Calculated properties

Formula & Symmetry & Method & d ln μ/d ln V of the magnetic moment μ & Modulus of hydrostatic compression [GPa] \\
\hline
Nb₂Ni₃Ga & #194 & r2SCAN & 2.77 & 200 \\
Zr₂Mn₃Fe & #40 & r2SCAN & 1.44 & 85.1 \\